Calculated properties

At the PBEsol level, Co<sub>3</sub>Sc<sub>2</sub>Si(10-11) [P6<sub>3</sub>/mmc, no. 194] (spin-paired calculation) shows an electron work function of 3.4 eV.
According to r2SCAN, the (103) surface of LaMn2Ge2 [I4/mmm] has an electron work function of 3.6 eV.
According to r2SCAN, Ti<sub>2</sub>Zr<sub>2</sub>GeSi(101) [P4mm, no. 99] (outermost layer half a layer of Zr, subsurface Ti) has an electron work function of 3.3 eV.
According to PBEsol, AgAuPt<sub>2</sub>Sc<sub>4</sub>(11-20) [R-3m, no. 166] (7.0 Å thick layer) has an electron work function of 3.6 eV.
According to r2SCAN, the (011) surface of Nb2Pt3 [Immm] (ending in half a plane of Pt over Pt and Nb) has an electron work function of 4.8 eV.
At the r2SCAN level, SnAg<sub>2</sub>Lu<sub>2</sub>(100) [P4/mbm, no. 127] shows an electron work function of 4.2 eV.
According to PBEsol, the (001) surface of Sc2Ge [P4/nmm] (22.3 Å film) has an electron work function of 3.1 eV.
At the r2SCAN level, the (211) surface of Fe7Si [Pm-3] shows an electron work function of 4.1 eV.
At the r2SCAN level, Al<sub>3</sub>NiY<sub>10</sub>(10-11) [P6<sub>3</sub>/mmc, no. 194] (outermost layer Y, subsurface 2 Al) shows an electron work function of 3.3 eV.
According to r2SCAN, InZrPt<sub>2</sub>(110) [Fm-3m, no. 225] (outermost layer InZrPt2, subsurface InZrPt2) has an electron work function of 4.2 eV.
At the r2SCAN level, InPt<sub>2</sub>Sr<sub>2</sub>(110) [C2/c, no. 15] (outermost layer 2 Sr, subsurface Pt) shows an electron work function of 2.6 eV.
At the PBEsol level, a thin (10-11)-oriented layer of PtRh (~9 Å slab cut parallel to the {533} planes of the cubic parent structure) shows an electron work function of 5.5 eV.
At the r²SCAN+rVV10 level, PtNb<sub>2</sub>Te<sub>6</sub>(20-1) [C2/m, no. 12] shows an electron work function of 4.8 eV.
At the r2SCAN level, the (100) surface of Mg2Ir5AlB2 [P4/mbm] (ending in Mg over Ir) shows an electron work function of 4.6 eV.
At the r2SCAN level, CoMnTi(112) [Cmcm, no. 63] shows an electron work function of 3.7 eV.
According to HSE06, Co<sub>3</sub>IrNb<sub>2</sub>(10-10) [P6<sub>3</sub>/mmc, no. 194] (12.3 Å thick layer) has an electron work function of 4.2 eV.
According to r²SCAN+rVV10, InY<sub>3</sub>O(011) [Ama2, no. 40] (outermost layer half a layer of Y, subsurface Y and In) has an electron work function of 2.9 eV.
At the r2SCAN level, Al<sub>5</sub>Ag<sub>2</sub>(10-17) [R-3m, no. 166] shows an electron work function of 4.2 eV.
According to r2SCAN, the (100) surface of B2 NiGa [Pm-3m] (ending in half a plane of Ni over Ga) has an electron work function of 4.6 eV.
At the r2SCAN level, a 2D form of cupric chloride (CuCl<sub>2</sub>) shows an electron work function of 6.6 eV.
At the optB88-vdW level, MnTa(110) [Pm-3m, no. 221] (8.6 Å thick layer) (remark: doubtful) shows an electron work function of 4.5 eV.
At the r2SCAN level, Ga<sub>6</sub>La<sub>2</sub>Sr(0001) [P6/mmm, no. 191] shows an electron work function of 2.0 eV.
According to r²SCAN+rVV10, rock salt lanthanum bismuthide(111) (outermost layer half a layer of La, subsurface Bi) has an electron work function of 2.0 eV.
At the PBEsol level, Pd<sub>6</sub>Y<sub>2</sub>B(0001) [R-3m, no. 166] (9.3 Å thick layer) shows an electron work function of 4.4 eV.
At the r2SCAN level, a thin (010)-oriented layer of Sn<sub>3</sub>Pd<sub>2</sub>RhYLa<sub>2</sub> (t<sub>film</sub> ≈ 13 Å, surface ∥ parent {10-10}_hex, Lu replacing the outermost La) shows an electron work function of 3.5 eV.
At the r2SCAN level, AlMg<sub>4</sub>Y<sub>5</sub>(001) [P4/mmm, no. 123] (outermost layer Y, subsurface Al) shows an electron work function of 3.3 eV.
According to r2SCAN, Ir<sub>3</sub>B<sub>2</sub>(11-23) [R-3c, no. 167] has an electron work function of 5.3 eV.
According to BEEF-vdW, YMg<sub>2</sub>As<sub>2</sub>(11-20) [P-3m1, no. 164] (10.7 Å thick layer) has an electron work function of 3.6 eV.
At the r2SCAN level, AgPd<sub>2</sub>(102) [I4/mmm, no. 139] shows an electron work function of 4.9 eV.
At the r2SCAN level, Ru<sub>4</sub>Zr<sub>3</sub>Hf(0001) [R-3m, no. 166] (outermost layer Zr, subsurface Ru, Zr, Ru and Hf) shows an electron work function of 3.0 eV.
According to r2SCAN, Mo<sub>9</sub>Se<sub>11</sub>(10-10) [P6<sub>3</sub>/m, no. 176] (outermost layer Se, subsurface 2 Se) has an electron work function of 5.5 eV.
According to r2SCAN, the (101) surface of Be2SnSiP4 [I-4] (ending in Be over P and Sn) has an electron work function of 5.2 eV.